- Ta2NbCN2 in Ama2: DFT (LDA) density of states within about 0.4 eV of the Fermi level 0.247 states/eV per atom
- Sn2Si11C in Imm2, orthorhombic: v2-sregTM density of states within about 0.4 eV of the Fermi level 0.123 states/eV per atom